Simulation summary

Within r²SCAN, orthorhombic BaF2 (Pnma, No. 62) is found to have a unit cell volume of 214.5 Å³ and a number of formula units Z of 4.
Ag (Fm-3m) was studied in MACE-MPA-0 (machine-learned potential), where its unit cell volume equals 72.07 Å³ and its number of atoms in the cell equals 4.
PbHgSe2 (P3m1) was studied in PBE, where its conventional cell volume (Z = 1) equals 141.6 Å³.
Within HSE06, Ba2CdWO6 (C2/m, No. 12) is found to have a unit cell volume (20 atoms) of 291.0 Å³ and a volume per atom of 14.55 Å³.
Sc2InGa3N6 (Cm, No. 8) was studied in r²SCAN, where its volume of the conventional unit cell (24 atoms) equals 268.3 Å³.
SrHg2O2 (C2/m) was studied in r2SCAN+rVV10, where its unit cell volume (10 atoms) equals 210.2 Å³.
RbRe2O6 (Fd-3m, No. 227) was studied in PBEsol, where its volume of the conventional unit cell (72 atoms) equals 1075 Å³.
Within SevenNet-0 (machine-learned potential), Zn2Pd3Pt3 (Pmmm) is found to have a volume of the unit cell of 121.5 Å³ and a number of atoms in the cell of 8.
Within PBE, Se (I41/acd) is found to have a unit cell volume of 814.6 Å³ and a number of atoms in the cell of 16.
Within LDA, Mn5Si3-type Y5Si3 is found to have a cell volume of 372.0 Å³, a number of atoms in the cell of 16 and a volume per atom of 23.25 Å³.
Zr6ZnSn (Fm-3m) was studied in r²SCAN, where its unit-cell volume equals 683.5 Å³, its number of atoms in the cell equals 32 and its volume per atom equals 21.36 Å³.
Within r²SCAN, orthorhombic Ba2P2O7 is found to have a unit-cell volume (44 atoms) of 726.4 Å³.
Ca3Cd2O5 (Immm, No. 71) was studied in r2SCAN+rVV10, where its cell volume (20 atoms) equals 265.6 Å³.
Within r2SCAN+U, GeV3O9 (Cc, No. 9) is found to have a volume of the conventional unit cell (Z = 4) of 757.1 Å³ and a volume per atom of 14.56 Å³.
TlHg5Cl11 (C2/m, No. 12) was studied in PBE, where its cell volume V (Z = 2) equals 1109 Å³ and its volume per atom equals 32.63 Å³.
Al2SSe2 (Imm2, No. 44) was studied in r2SCAN+D4, where its unit cell volume (Z = 2) equals 238.7 Å³.